Calculated properties

formula & space group & functional & F_vib including zero-point energy at 50 K [meV/atom] & F_vib including zero-point energy at 100 K [meV/atom] & F_vib including zero-point energy at 200 K [meV/atom] & F_vib including zero-point energy at 298 K [meV/atom] & F_vib including zero-point energy at 600 K [meV/atom] & F_vib including zero-point energy at 1000 K [meV/atom] \\
\hline
LiAlSiO₄·H₂O & #33 & DFT-r2SCAN & 136 & 135 & 129 & 117 & 54 & -77 \\
Sr3La4O9 & R3 & DFT-r2SCAN & 42 & 39 & 22 & -4 & -124 & -341 \\
Heusler Co₂HfSn & - & DFT-r2SCAN & 31 & 28 & 10 & -18 & -149 & -382 \\
Pb₄ZrTi₃O₁₂ & #107 & DFT-r2SCAN & 55 & 52 & 39 & 16 & -89 & -286 \\
TbBi₂O₄Cl & #123 & DFT-r2SCAN & 48 & 44 & 29 & 5 & -108 & -316 \\
ordered Mg₀.₅Cd₀.₅S & #141 & DFT-r2SCAN & 33 & 30 & 12 & -16 & -145 & -375 \\
Al2TiBr8 & C2/c & r²SCAN+U+rVV10 & 27 & 20 & -6 & -44 & -201 & -469 \\
Ag₂MgSnS₄ & #111 & DFT-r2SCAN & 33 & 28 & 6 & -26 & -167 & -412 \\
Gd₃InO₆ & #36 & DFT-r2SCAN & 54 & 52 & 40 & 20 & -80 & -270 \\
Ca₂CuO₂F₂ & #139 & DFT-r2SCAN & 52 & 50 & 41 & 22 & -74 & -260 \\
FrCaH₃ & #221 & DFT-r2SCAN & 87 & 84 & 70 & 51 & -40 & -212 \\
Ba₃Co₁₀O₁₇ & #166 & r²SCAN+U & 65 & 63 & 55 & 38 & -47 & -216 \\
TiV₃O₉ & #9 & r²SCAN+U & 72 & 70 & 60 & 43 & -44 & -215 \\
CuMg₁₄AlO₁₆ & #123 & DFT-r2SCAN & 72 & 72 & 67 & 55 & -16 & -166 \\
BaMg2Ge2 & I4/mmm & DFT-r2SCAN & 28 & 24 & 3 & -28 & -169 & -415 \\
Cr₃Pt & #223 & DFT-r2SCAN & 34 & 32 & 16 & -10 & -133 & -356 \\
BaGaAlS₄ & #125 & r²SCAN+rVV10 & 42 & 38 & 22 & -4 & -124 & -341 \\
Mg₃MnTe₄ & #31 & r²SCAN+rVV10 & 27 & 21 & -4 & -39 & -191 & -452 \\
Na₂PdCl₄ & #130 & DFT-r2SCAN & 30 & 25 & 4 & -28 & -169 & -415 \\
TiRhSn & #8 & DFT-r2SCAN & 32 & 29 & 12 & -16 & -145 & -375 \\
ordered Ga₀.₈₇₅Al₀.₁₂₅As & #216 & DFT-r2SCAN & 35 & 31 & 14 & -14 & -141 & -369 \\
CaBi₂O₄ & #12 & r²SCAN+rVV10 & 50 & 47 & 33 & 10 & -100 & -302 \\
Y(CN₂)F & #63 & DFT-r2SCAN & 95 & 94 & 86 & 71 & -8 & -163 \\
RbSeH & #11 & r²SCAN+rVV10 & 69 & 61 & 34 & -2 & -153 & -407 \\